Simulation summary

1. Ag2BaGeS3Se [Cm, no. 8], free holes: HSE06 + SOC maximum power factor per unit relaxation time (PF/τ) at 300 K 3.2 ×10¹⁰ W/(m K² s), maximum power factor per unit relaxation time (PF/τ) at 600 K 11 ×10¹⁰ W/(m K² s), maximum power factor per unit relaxation time (PF/τ) at 900 K 21 ×10¹⁰ W/(m K² s)
2. KSe3 [C2, no. 5], electrons as charge carriers: r²SCAN + SOC (remark: The undoped crystal's own electrons and holes change the coefficient by 10 μV/K or more up to 10¹⁸ per cm³ at 600 K and up to 10¹⁹ at 900 K, and the second set's often at heavier doping and lower temperature too. Those values hang on the gap, and on giving electrons and holes the same relaxation time. r2SCAN usually makes a gap too narrow. HSE06 gives these bands a gap of 1.12 eV) maximum power factor per unit relaxation time (PF/τ) at 300 K 12 ×10¹⁰ W/(m K² s), maximum power factor per unit relaxation time (PF/τ) at 600 K 27 ×10¹⁰ W/(m K² s), maximum power factor per unit relaxation time (PF/τ) at 900 K 34 ×10¹⁰ W/(m K² s)
3. sulvanite-type Cu3Se4Ta, free holes: HSE06 + SOC maximum power factor per unit relaxation time (PF/τ) at 300 K 12 ×10¹⁰ W/(m K² s), maximum power factor per unit relaxation time (PF/τ) at 600 K 34 ×10¹⁰ W/(m K² s), maximum power factor per unit relaxation time (PF/τ) at 900 K 52 ×10¹⁰ W/(m K² s)
4. LaY7O12 [I212121], electrons: r²SCAN + SOC maximum power factor per unit relaxation time (PF/τ) at 300 K 3.0 ×10¹⁰ W/(m K² s), maximum power factor per unit relaxation time (PF/τ) at 600 K 7.9 ×10¹⁰ W/(m K² s), maximum power factor per unit relaxation time (PF/τ) at 900 K 12 ×10¹⁰ W/(m K² s)
5. 1T-HfS2, free holes: r²SCAN + SOC (remark: The undoped crystal's own electrons and holes change the coefficient by 10 μV/K or more up to 10¹⁸ per cm³ at 900 K, and the second set's often at heavier doping and lower temperature too. Those values hang on the gap, and on giving electrons and holes the same relaxation time. r2SCAN usually makes a gap too narrow. HSE06 gives these bands a gap of 1.84 eV) maximum power factor per unit relaxation time (PF/τ) at 300 K 12 ×10¹⁰ W/(m K² s), maximum power factor per unit relaxation time (PF/τ) at 600 K 28 ×10¹⁰ W/(m K² s), maximum power factor per unit relaxation time (PF/τ) at 900 K 55 ×10¹⁰ W/(m K² s)
6. tetragonal BiOI [P4/nmm], electrons: HSE06 + SOC maximum power factor per unit relaxation time (PF/τ) at 300 K 6.0 ×10¹⁰ W/(m K² s), maximum power factor per unit relaxation time (PF/τ) at 600 K 11 ×10¹⁰ W/(m K² s), maximum power factor per unit relaxation time (PF/τ) at 900 K 19 ×10¹⁰ W/(m K² s)
7. AlInO6Zn3 [R3m, no. 160], electrons as charge carriers: HSE06 + SOC maximum power factor per unit relaxation time (PF/τ) at 300 K 2.3 ×10¹⁰ W/(m K² s), maximum power factor per unit relaxation time (PF/τ) at 600 K 6.0 ×10¹⁰ W/(m K² s), maximum power factor per unit relaxation time (PF/τ) at 900 K 10 ×10¹⁰ W/(m K² s)
8. NaReO4 [I41/a], electrons: r²SCAN + SOC maximum power factor per unit relaxation time (PF/τ) at 300 K 7.2 ×10¹⁰ W/(m K² s), maximum power factor per unit relaxation time (PF/τ) at 600 K 13 ×10¹⁰ W/(m K² s), maximum power factor per unit relaxation time (PF/τ) at 900 K 16 ×10¹⁰ W/(m K² s)
9. BGa3N4 [Cm, no. 8], free holes: r²SCAN + SOC max. power factor/τ (Seebeck magnitude ≥ 100 μV/K, T = 300 K) 5.2 ×10¹⁰ W/(m K² s)
10. Li2CN2 [I4/mmm], electrons: r²SCAN + SOC max. power factor/τ (Seebeck magnitude ≥ 100 μV/K, T = 300 K) 5.3 ×10¹⁰ W/(m K² s)
11. AsO2Rb [Pbcm, no. 57], free holes: HSE06 + SOC maximum power factor per unit relaxation time (PF/τ) at 300 K 14 ×10¹⁰ W/(m K² s), maximum power factor per unit relaxation time (PF/τ) at 600 K 19 ×10¹⁰ W/(m K² s), maximum power factor per unit relaxation time (PF/τ) at 900 K 18 ×10¹⁰ W/(m K² s)
12. Ag5O4PTe [P4/nmm, no. 129], free holes: HSE06 + SOC max. power factor/τ (Seebeck magnitude ≥ 100 μV/K, T = 300 K) 18 ×10¹⁰ W/(m K² s)
13. Zr2N2S [P-3m1], holes: r²SCAN + SOC (remark: The undoped crystal's own electrons and holes change the coefficient by 10 μV/K or more up to 10¹⁸ per cm³ at 900 K, and the second set's often at heavier doping and lower temperature too. Those values hang on the gap, and on giving electrons and holes the same relaxation time. r2SCAN usually makes a gap too narrow. HSE06 gives these bands a gap of 1.42 eV) maximum power factor per unit relaxation time (PF/τ) at 300 K 2.8 ×10¹⁰ W/(m K² s), maximum power factor per unit relaxation time (PF/τ) at 600 K 9.5 ×10¹⁰ W/(m K² s), maximum power factor per unit relaxation time (PF/τ) at 900 K 20 ×10¹⁰ W/(m K² s)
14. Ta2PdSe2S4 [C2/m], electrons: HSE06 + SOC maximum power factor per unit relaxation time (PF/τ) at 300 K 5.2 ×10¹⁰ W/(m K² s), maximum power factor per unit relaxation time (PF/τ) at 600 K 9.6 ×10¹⁰ W/(m K² s), maximum power factor per unit relaxation time (PF/τ) at 900 K 13 ×10¹⁰ W/(m K² s)
15. Cu3POSe3 [Cm], electrons: HSE06 + SOC maximum power factor per unit relaxation time (PF/τ) at 300 K 8.8 ×10¹⁰ W/(m K² s), maximum power factor per unit relaxation time (PF/τ) at 600 K 27 ×10¹⁰ W/(m K² s), maximum power factor per unit relaxation time (PF/τ) at 900 K 44 ×10¹⁰ W/(m K² s)
16. GeO6SrW [P312, no. 149], free holes: r²SCAN + SOC (remark: The holes are so heavy that they may hop rather than move in bands, which the calculation assumes) maximum power factor per unit relaxation time (PF/τ) at 300 K 20 ×10¹⁰ W/(m K² s), maximum power factor per unit relaxation time (PF/τ) at 600 K 25 ×10¹⁰ W/(m K² s), maximum power factor per unit relaxation time (PF/τ) at 900 K 26 ×10¹⁰ W/(m K² s)
17. double perovskite Ca3O6W, free holes: HSE06 + SOC (remark: The holes are so heavy that they may hop rather than move in bands, which the calculation assumes) maximum power factor per unit relaxation time (PF/τ) at 300 K 17 ×10¹⁰ W/(m K² s), maximum power factor per unit relaxation time (PF/τ) at 600 K 19 ×10¹⁰ W/(m K² s), maximum power factor per unit relaxation time (PF/τ) at 900 K 18 ×10¹⁰ W/(m K² s)
18. S2Se2SiSr2 [P2_1/m, no. 11], free holes: HSE06 + SOC maximum power factor per unit relaxation time (PF/τ) at 300 K 4.2 ×10¹⁰ W/(m K² s), maximum power factor per unit relaxation time (PF/τ) at 600 K 11 ×10¹⁰ W/(m K² s), maximum power factor per unit relaxation time (PF/τ) at 900 K 15 ×10¹⁰ W/(m K² s)
19. CuS2Y [P2_12_12_1, no. 19], electrons as charge carriers: HSE06 + SOC maximum power factor per unit relaxation time (PF/τ) at 300 K 8.2 ×10¹⁰ W/(m K² s), maximum power factor per unit relaxation time (PF/τ) at 600 K 26 ×10¹⁰ W/(m K² s)
20. Ga2S3 [Cm, no. 8], electrons as charge carriers: r²SCAN + SOC max. power factor/τ (Seebeck magnitude ≥ 100 μV/K, T = 300 K) 7.8 ×10¹⁰ W/(m K² s)
21. PbFCl-type BrFSr, electrons as charge carriers: r²SCAN + SOC max. power factor/τ (Seebeck magnitude ≥ 100 μV/K, T = 300 K) 3.4 ×10¹⁰ W/(m K² s), max. power factor/τ (Seebeck magnitude ≥ 100 μV/K, T = 600 K) 13 ×10¹⁰ W/(m K² s)
22. Zn2SnS4 [I-42m], electrons: r²SCAN + SOC maximum power factor per unit relaxation time (PF/τ) at 300 K 4.1 ×10¹⁰ W/(m K² s), maximum power factor per unit relaxation time (PF/τ) at 600 K 13 ×10¹⁰ W/(m K² s), maximum power factor per unit relaxation time (PF/τ) at 900 K 21 ×10¹⁰ W/(m K² s)
23. CuInS2 [R3m], electrons: HSE06 + SOC maximum power factor per unit relaxation time (PF/τ) at 300 K 1.3 ×10¹⁰ W/(m K² s), maximum power factor per unit relaxation time (PF/τ) at 600 K 3.9 ×10¹⁰ W/(m K² s), maximum power factor per unit relaxation time (PF/τ) at 900 K 7.1 ×10¹⁰ W/(m K² s)
24. B3H15NY [Cmc2_1, no. 36], free holes: HSE06 + SOC maximum power factor per unit relaxation time (PF/τ) at 300 K 12 ×10¹⁰ W/(m K² s), maximum power factor per unit relaxation time (PF/τ) at 900 K 29 ×10¹⁰ W/(m K² s)